Calculated properties

- HfZrN2 (P63/mmc): DFT (r2SCAN) volume per atom 11.9 Å³/atom
- triclinic C13H8AgF3N4O3S2 (No. 2): r2SCAN+rVV10 DOS effective mass md* of the conduction band 5.4 m₀, 300 K effective density of conduction-band states NC 3.2e+20 per cm³, E_CB2 − E_CB1 0.01 eV, mdh* 14 m₀, effective density of states in the valence band at 300 K 1.3e+21 per cm³, valence-band separation Ev1 − Ev2 0.18 eV
- orthorhombic CaZnSn (No. 62), (001)-oriented surface, 15.9 Å slab: AM05 (remark: doubtful) workfunction 1.86 eV
- orthorhombic Sc3Rh2Ga9 (No. 71): DFT (r2SCAN) mean imaginary dielectric constant ε₂ due to interband transitions at wavelengths of 800 to 2500 nm 30
- Ba4HgSi (P21/m): DFT (r2SCAN) density 5.28 g/cm3, E_compound − E_competing phases 37 meV atom⁻¹, cohesive energy per atom 2.62 eV per atom, DOS at EF 0.62 per eV per atom
- tetragonal Hf2RuGe2 (No. 127): DFT (r2SCAN) B0 175 GPa
- orthorhombic BaCrF5 (No. 19), (001)-oriented surface, terminated by 2 F, with BaF beneath, from the bulk band edges: r2SCAN+U conduction band minimum below the vacuum level 2.02 eV
- triclinic C16H12F3N3O3S (No. 2): r2SCAN+rVV10 formation energy from the elements -0.34 eV per atom
- SrSi2 (P-3m1), spin-orbit: if heavy: r2SCAN with the coupling to phonons Sommerfeld coefficient γ (r2SCAN, SOC-corrected where applicable) 1.47 mJ/(mol K²)
- Ho/GaSb(110) Schottky contact: r2SCAN with HSE06 band edges (remark: this method failed a lab check: a barrier's change between two contacts on one III–V crystal; this method failed a lab check: a barrier's change between two nitrides or other such compounds on Si or Ge; 4f levels left out) Schottky barrier Φn 0.27 eV, Schottky barrier Φp 0.27 eV
- orthorhombic CaMo2O4 (No. 59): r2SCAN+U energy above the convex hull 60 meV atom⁻¹, density 5.23 g/cm3
- trigonal InGaPSb (No. 156): DFT (r2SCAN) formation energy from the elements -0.30 eV per atom
- MoS2(0001) [R3m] on an AgAlO2(10-10) [P63/mmc] substrate: r2SCAN+rVV10 ideal work of separation 0.422 J/m², shortest interatomic distance across the interface 2.97 Å, interface dipole potential step ΔV 0.0430 eV
- Cs4YF7 (C2/m): DFT (r2SCAN) computed minimum direct band gap 5.87 eV
- delafossite CoPdO2 (R-3m), at 300 K: r2SCAN+U (remark: metallic, and in good metals electrons carry most of the heat; the lattice part leaves out scattering by electrons, so may be too high) electronic thermal conductivity at 300 K from the Wiedemann–Franz law (r2SCAN) 140 W/m-K, lattice thermal conductivity 120 W/m-K, isotopically pure κph 130 W/m-K, lattice thermal conductivity at a grain size of 100 nm 46 W/m-K, lattice thermal diffusivity 42 mm²/s, CV/V 2.82 MJ/(m³ K), heat-capacity-weighted mean anharmonic linewidth relative to frequency (%) 0.22
- Fe3GaPb2 (P6/mmm): PBEsol+DMFT computed bandgap energy 0.00 eV
- orthorhombic AgAuIn4 (No. 38): HISS density of states within about 0.4 eV of the Fermi energy 0.288 states/eV per atom
- trigonal PbCdTeO6 (No. 163): hybrid DFT (HSE06) computed bandgap energy 2.19 eV
- TaNi2(110) [I4/mmm] on a Cu(111) [Fm-3m] substrate: r2SCAN+rVV10 ideal work of separation 4.15 J/m², shortest interatomic distance across the interface 2.59 Å, contact potential difference -0.0474 eV
- Ti2CuAl3 (P63/mmc): DFT (r2SCAN) computed bandgap energy 0.00 eV
- rhombohedral GaGeSb (No. 166): DFT (r2SCAN) volume per atom 26.9 Å³/atom
- orthorhombic La2Pd6SbP (No. 59): DFT (r2SCAN) Sb quadrupolar coupling magnitude 83.0 MHz, Sb NQR frequency ν_NQR (highest line) 22.0 MHz, principal component of the electric field gradient at the phosphorus site 0.86 ×10²¹ V/m², EFG asymmetry (P) 0.97
- cubic Y3Ni6Ge2 (No. 229): DFT (r2SCAN) mean Bader charge on yttrium atoms 1.51 e, mean Bader charge on nickel atoms -0.48 e, mean Bader charge on germanium atoms -0.70 e
- orthorhombic SrZrNi10 (No. 47): DFT (r2SCAN) number of 4d electrons per zirconium atom in filled states 3.0, normalized first moment of the occupied Zr 4d projected density of states about EF -2.91 eV, number of 3d electrons per nickel atom in filled states 8.9, normalized first moment of the occupied Ni 3d projected density of states about EF -1.98 eV
- monoclinic TiSi4C5 (No. 8): DFT (PBEsol) frequency of the lowest Γ-point optical mode (negative values denote imaginary frequencies) 133.6 cm^-1
- tetragonal YScZn2 (No. 123): DFT (r2SCAN) Fermi-level density of states 0.90 per eV per atom
- melt-quenched amorphous Si9As21Sb40Se30: r2SCAN+rVV10 (remark: a learned potential made the glass) harmonic specific heat at 500 K 0.269 kJ/(kg K), harmonic specific heat at 600 K 0.271 kJ/(kg K)
- tetragonal CePdAl3, (100)-oriented surface, 10.6 Å slab: DFT (r2SCAN) γ_surf 1.49 J/m²
- rhombohedral ScSb2InO6 (No. 146): DFT (r2SCAN) (remark: doubtful) B0 86 GPa
- monoclinic Cu2PuCl6 (No. 14): r2SCAN+U+rVV10 magnetization 0.22 T
- trigonal Pt3CuAu2 (No. 164): DFT (r2SCAN) real part of the relative permittivity at 633 nm -12, imaginary part of the relative permittivity at 633 nm 19
- tetragonal PaCo2Ir (No. 123): DFT (r2SCAN) Pa spin moment magnitude (with SOC) 0.40 Bohr magnetons, Co spin moment magnitude (with SOC) 1.11 Bohr magnetons, net μ_spin (SOC) 1.53 μB per formula unit